DFT results

Task: estimate the DFT (r2SCAN) result for Al1 Pt2 Y1 (Pnma, No. 62).
Answer: product of resistivity and electron mean free path along the least favourable axis 27.5 ×10⁻¹⁶ Ω m²

Q: What does DFT (r2SCAN) give for C1 Rh1 V2 (P6_3/mmc, No. 194)?
A: The product of resistivity and electron mean free path along the least favourable axis is 10.9 ×10⁻¹⁶ Ω m².

Task: estimate the DFT (r2SCAN) result for Al3 Y2 Zn5 (Ibam, No. 72).
Answer: product of resistivity and electron mean free path along the least favourable axis 16.5 ×10⁻¹⁶ Ω m²

Q: What does DFT (r2SCAN) give for Cu4 Ni15 Zn1 (P4/mmm, No. 123)?
A: The product of resistivity and electron mean free path along the least favourable axis is 8.97 ×10⁻¹⁶ Ω m² and the transport spin polarization is 33 %.

Task: estimate the DFT (r2SCAN) result for As4 Ca2 Co1 Ni3 (P-4m2, No. 115).
Answer: product of resistivity and electron mean free path along the least favourable axis 32.7 ×10⁻¹⁶ Ω m² and transport spin polarization 23 %

Q: What does DFT (r2SCAN) give for Cd1 Na2 Sn1 (P6_3/mmc, No. 194)?
A: The product of resistivity and electron mean free path along the least favourable axis is 785 ×10⁻¹⁶ Ω m².

Q: What does DFT (r2SCAN) give for In1 Mg2 Pt2 (Immm, No. 71)?
A: The product of resistivity and electron mean free path along the least favourable axis is 21.9 ×10⁻¹⁶ Ω m².

Task: estimate the DFT (r2SCAN) result for Fe1 Si2 Y1 (P2_1/m, No. 11).
Answer: product of resistivity and electron mean free path along the least favourable axis 42.8 ×10⁻¹⁶ Ω m²

Q: What does r²SCAN+rVV10 give for Pa2 Se5 Sr1 (I4/mcm, No. 140)?
A: The product of resistivity and electron mean free path along the least favourable axis is 260 ×10⁻¹⁶ Ω m² and the transport spin polarization is 100 %.

Task: estimate the r²SCAN+rVV10 result for Ga1 S3 Te4 Y8 (R-3m, No. 166).
Answer: product of resistivity and electron mean free path along the least favourable axis 93.1 ×10⁻¹⁶ Ω m²

Task: estimate the DFT (r2SCAN) result for Cr1 Ga2 Rh4 Y1 (P4/mmm, No. 123).
Answer: product of resistivity and electron mean free path along the least favourable axis 127 ×10⁻¹⁶ Ω m²

Task: estimate the DFT (r2SCAN) result for Ir2 La1 P1 Sn1 (P4/nmm, No. 129).
Answer: product of resistivity and electron mean free path along the least favourable axis 41.3 ×10⁻¹⁶ Ω m²

Task: estimate the DFT (r2SCAN) result for Mg2In (Pnma).
Answer: product of resistivity and electron mean free path along the least favourable axis 13.4 ×10⁻¹⁶ Ω m²

Task: estimate the DFT (r2SCAN) result for manganese monogermanide (MnGe) (P6_3/mmc, No. 194).
Answer: product of resistivity and electron mean free path along the least favourable axis 16.4 ×10⁻¹⁶ Ω m² and transport spin polarization 61 %

Task: estimate the DFT (r2SCAN) result for Ba1 In4 Pd2 Y1 (Amm2, No. 38).
Answer: product of resistivity and electron mean free path along the least favourable axis 27.5 ×10⁻¹⁶ Ω m²

Task: estimate the DFT (r2SCAN) result for As2 Au3 Ca8 (Cmmm, No. 65).
Answer: product of resistivity and electron mean free path along the least favourable axis 76.5 ×10⁻¹⁶ Ω m²

Q: What does DFT (r2SCAN) give for Fe5Pd5Pt2 (C2/m)?
A: The product of resistivity and electron mean free path along the least favourable axis is 15.2 ×10⁻¹⁶ Ω m² and the transport spin polarization is 73 %.

Task: estimate the r²SCAN+rVV10 result for Bi3 Pt1 (P2_1/m, No. 11).
Answer: product of resistivity and electron mean free path along the least favourable axis 35.5 ×10⁻¹⁶ Ω m²

Task: estimate the DFT (r2SCAN) result for Ti5 Zn3 (P4/mmm, No. 123).
Answer: product of resistivity and electron mean free path along the least favourable axis 28.9 ×10⁻¹⁶ Ω m² and transport spin polarization -7 %

Q: What does DFT (r2SCAN) give for Mn2 N1 Rh1 (R3m, No. 160)?
A: The product of resistivity and electron mean free path along the least favourable axis is 13.6 ×10⁻¹⁶ Ω m².

Task: estimate the DFT (r2SCAN) result for Ni3 Pd1 Si4 Y2 (P-4m2, No. 115).
Answer: product of resistivity and electron mean free path along the least favourable axis 17.4 ×10⁻¹⁶ Ω m²

Task: estimate the DFT (r2SCAN) result for Al2 Hf6 Rh1 (P-62m, No. 189).
Answer: product of resistivity and electron mean free path along the least favourable axis 27.9 ×10⁻¹⁶ Ω m²

Task: estimate the DFT (r2SCAN) result for ScAl2 (Cmmm).
Answer: product of resistivity and electron mean free path along the least favourable axis 22.2 ×10⁻¹⁶ Ω m²

Task: estimate the DFT (r2SCAN) result for Ti5MoBi2 (I4/mmm).
Answer: product of resistivity and electron mean free path along the least favourable axis 17.6 ×10⁻¹⁶ Ω m²

Task: estimate the DFT (r2SCAN) result for Cu1 Pt1 Sc2 (P4/mmm, No. 123).
Answer: product of resistivity and electron mean free path along the least favourable axis 9.40 ×10⁻¹⁶ Ω m²

Q: What does DFT (r2SCAN) give for MAX-phase Ti2GaC?
A: The product of resistivity and electron mean free path along the least favourable axis is 52.2 ×10⁻¹⁶ Ω m².

Q: What does DFT (r2SCAN) give for Ru1 Sc1 Si1 (Pnma, No. 62)?
A: The product of resistivity and electron mean free path along the least favourable axis is 23.9 ×10⁻¹⁶ Ω m².

Q: What does DFT (r2SCAN) give for Ni4 Sc1 Ti3 (R-3m, No. 166)?
A: The product of resistivity and electron mean free path along the least favourable axis is 23.0 ×10⁻¹⁶ Ω m² and the transport spin polarization is 5 %.

Q: What does DFT (r2SCAN) give for Ag3 Cu1 Zn12 (P4/mmm, No. 123)?
A: The product of resistivity and electron mean free path along the least favourable axis is 9.95 ×10⁻¹⁶ Ω m².

Task: estimate the DFT (r2SCAN) result for Ge3 La2 Mg1 Ni4 (P-4m2, No. 115).
Answer: product of resistivity and electron mean free path along the least favourable axis 28.3 ×10⁻¹⁶ Ω m²

Q: What does r²SCAN+rVV10 give for Pd1 Se3 Te4 Y8 (R-3m, No. 166)?
A: The product of resistivity and electron mean free path along the least favourable axis is 41.8 ×10⁻¹⁶ Ω m².

Q: What does DFT (r2SCAN) give for Ag1 C3 Ti4 (P6_3/mmc, No. 194)?
A: The product of resistivity and electron mean free path along the least favourable axis is 20.4 ×10⁻¹⁶ Ω m² and the transport spin polarization is 2 %.